We ran r²SCAN shifted to the HSE06 gap on Ca5P3H (P63/mcm) and found that its calculated optical absorption onset relative to E_g is 0.38 eV, its direct optical absorption onset E_onset at 10 μm⁻¹ is 2.72 eV, its direct optical absorption coefficient α at λ = 589 nm is 2.9 per μm and its ideal PCE at 0.5 μm absorber thickness (direct transitions only) is 22.7 %. When Fe2MnTlBr8 (Cm) is calculated with r²SCAN+U+rVV10 shifted to the HSE06 gap, the calculated optical absorption onset relative to E_g is 0.25 eV, the direct optical absorption onset E_onset at 10 μm⁻¹ is 2.56 eV, the direct optical absorption coefficient α at λ = 589 nm is 1.3 per μm and the ideal PCE at 0.5 μm absorber thickness (direct transitions only) is 20.8 %. We ran r²SCAN shifted to the HSE06 gap on IrAgSr2O6 (P-1) and found that its calculated optical absorption onset relative to E_g is 0.19 eV, its direct optical absorption onset E_onset at 10 μm⁻¹ is 1.63 eV, its direct optical absorption coefficient α at λ = 589 nm is 52 per μm and its ideal PCE at 0.5 μm absorber thickness (direct transitions only) is 25.9 %. When Cs3Pb2I2Br5 (I4/mmm) is calculated with r²SCAN shifted to the HSE06 gap+SOC, the calculated optical absorption onset relative to E_g is 0.00 eV, the direct optical absorption onset E_onset at 10 μm⁻¹ is 2.85 eV, the direct optical absorption coefficient α at λ = 589 nm is 2.4 per μm and the ideal PCE at 0.5 μm absorber thickness (direct transitions only) is 29.3 %. We ran r²SCAN+rVV10 shifted to the HSE06 gap on GdFrS4 (P4/nbm) and found that its calculated optical absorption onset relative to E_g is 0.81 eV, its direct optical absorption onset E_onset at 10 μm⁻¹ is 3.40 eV, its direct optical absorption coefficient α at λ = 589 nm is 0.00 per μm and its ideal PCE at 0.5 μm absorber thickness (direct transitions only) is 4.6 %. When Bi3PoCl7 (P3m1) is calculated with r²SCAN shifted to the HSE06 gap+SOC, the calculated optical absorption onset relative to E_g is 0.36 eV, the direct optical absorption onset E_onset at 10 μm⁻¹ is 2.04 eV, the direct optical absorption coefficient α at λ = 589 nm is 16 per μm and the ideal PCE at 0.5 μm absorber thickness (direct transitions only) is 18.2 %. When PbHSe (P21/c) is calculated with r²SCAN+rVV10 shifted to the HSE06 gap, the calculated optical absorption onset relative to E_g is 0.02 eV, the direct optical absorption onset E_onset at 10 μm⁻¹ is 2.26 eV and the ideal PCE at 0.5 μm absorber thickness (direct transitions only) is 26.3 %. When IrCoLaO6 (P312) is calculated with r²SCAN+U shifted to the HSE06 gap, the calculated optical absorption onset relative to E_g is 0.07 eV, the direct optical absorption onset E_onset at 10 μm⁻¹ is 2.12 eV, the direct optical absorption coefficient α at λ = 589 nm is 8.6 per μm and the ideal PCE at 0.5 μm absorber thickness (direct transitions only) is 26.1 %.